SevenNet-l3i5 (machine-learned potential) run on HfCu4Pt [F-43m] finished: volume of the conventional unit cell (24 atoms) = 327.2 Å³, volume per atom = 13.63 Å³
PBEsol run on GaAlN2 [P-3m1] finished: cell volume = 106.2 Å³, number of formula units Z = 3, volume per atom = 8.846 Å³